Simulation summary

Task: estimate the hybrid DFT (HSE06) result for In6 Sb3 Se1 Te2 (C2/m).
Answer: unit cell volume (24 atoms) 670.9 Å³

Task: estimate the DFT (r2SCAN) result for indium(I) chloride (Fm-3m).
Answer: unit cell volume (8 atoms) 260.4 Å³

Task: estimate the DFT-PBEsol result for Br2 Ge1 I2 Rb2 (I4/mmm).
Answer: unit cell volume 534.0 Å³ and number of formula units Z 2

Task: estimate the DFT-PBEsol result for Hf1 O6 Ti2 (I4/mmm).
Answer: unit cell volume (Z = 2) 173.2 Å³

Task: estimate the hybrid DFT (HSE06) result for Ba1 Mg2 O3 (Immm).
Answer: unit cell volume (Z = 2) 158.0 Å³

Task: estimate the DFT-PBE result for Ge2 Mo1 Si2 W1 (P4/mmm).
Answer: unit cell volume 87.05 Å³ and number of formula units Z 1

Q: What does rigid-ion Morse (force field) give for magnesium metasilicate (Cm)?
A: The unit cell volume (Z = 4) is 202.0 Å³ and the volume per atom is 10.10 Å³.

Q: What does DFT (r2SCAN) give for Ag1 Cu2 Ir2 (C2/m)?
A: The unit cell volume is 138.4 Å³, the number of formula units Z is 2 and the volume per atom is 13.84 Å³.

Q: What does DFT-PBEsol give for Fe3 Pb4 (C2/m)?
A: The unit cell volume (14 atoms) is 281.0 Å³.

Task: estimate the DFT (LDA) result for Al2 N1 P1 (R3m).
Answer: unit cell volume (hexagonal axes, Z = 3) 176.5 Å³

Task: estimate the rSCAN result for Ge1 O4 Sn1 (I-4m2).
Answer: unit cell volume 144.0 Å³ and number of formula units Z 2

Q: What does r²SCAN+U give for Co3 Fe1 La4 O12 (P-1)?
A: The unit cell volume (Z = 1) is 230.6 Å³.

Task: estimate the DFT (r2SCAN) result for vanadium dioxyfluoride (P6_3/m).
Answer: unit cell volume 346.8 Å³ and number of atoms in the cell 24

Q: What does MACE-MPA-0 (machine-learned potential) give for Sr2InTaO6 (P4/mmm)?
A: The unit cell volume is 142.1 Å³ and the number of atoms in the cell is 10.

Q: What does hybrid DFT (HSE06) give for Ga2Al3P5 (I-4m2)?
A: The unit cell volume is 409.6 Å³ and the number of formula units Z is 2.

Q: What does DFT (r2SCAN) give for Na1 Se2 Ta1 (P6_3/mmc)?
A: The unit cell volume is 161.3 Å³ and the number of formula units Z is 2.

Q: What does DFT-PBEsol give for Ba1 Cu3 O4 (Cmmm)?
A: The unit cell volume (16 atoms) is 235.3 Å³ and the volume per atom is 14.71 Å³.

Q: What does DFT-PBEsol give for hafnium titanate (I4_1/a)?
A: The unit cell volume (24 atoms) is 251.4 Å³ and the volume per atom is 10.48 Å³.

Q: What does r²SCAN+D3(BJ) give for MgSnN2 (P-6m2)?
A: The unit cell volume (Z = 1) is 50.92 Å³.

Q: What does DFT-PBEsol give for GeBi2S2Te2 (I-4m2)?
A: The unit cell volume (Z = 2) is 405.9 Å³.

Task: estimate the DFT-PBEsol result for B2 ScCu (Pm-3m).
Answer: unit cell volume 32.89 Å³ and number of formula units Z 1

Task: estimate the DFT (r2SCAN) result for Hf1 Mo3 O6 (P2/m).
Answer: unit cell volume 738.0 Å³ and number of formula units Z 6

Q: What does r²SCAN+rVV10 give for TaVO4 (P21/c)?
A: The unit cell volume (12 atoms) is 131.9 Å³ and the volume per atom is 10.99 Å³.

Q: What does SevenNet-l3i5 (machine-learned potential) give for Co1 Cu1 Pt1 Ti1 (Pmmm)?
A: The unit cell volume (4 atoms) is 53.41 Å³ and the volume per atom is 13.35 Å³.

Q: What does DFT-PBE give for Cs3 Pb1 Tl2 (I4/mmm)?
A: The unit cell volume is 1281 Å³, the number of atoms in the cell is 24 and the volume per atom is 53.38 Å³.

Q: What does DFT (r2SCAN) give for Hf2Zr2O (Cmce)?
A: The unit cell volume is 374.0 Å³ and the number of atoms in the cell is 20.

Task: estimate the DFT-PBEsol result for Hf3 Pd2 Ti1 (P4mm).
Answer: unit cell volume (6 atoms) 108.1 Å³

Task: estimate the Tersoff (force field) result for SiGe (Imm2).
Answer: unit cell volume (12 atoms) 255.3 Å³

Task: estimate the PET-OMat-S+D3(BJ) (machine-learned potential) result for Br2 Cl2 Nb1 (Cm).
Answer: unit cell volume 544.3 Å³ and number of atoms in the cell 20

Q: What does DFT (r2SCAN) give for Mo2 N3 (P6_3/mmc)?
A: The unit cell volume is 113.2 Å³ and the number of formula units Z is 2.

Q: What does DFT (r2SCAN) give for C1 Er5 Ge3 (P6_3/mcm)?
A: The unit cell volume (18 atoms) is 387.7 Å³.

Q: What does r²SCAN+U give for O4 Ti1 V1 (P2/c)?
A: The unit cell volume is 120.4 Å³, the number of atoms in the cell is 12 and the volume per atom is 10.03 Å³.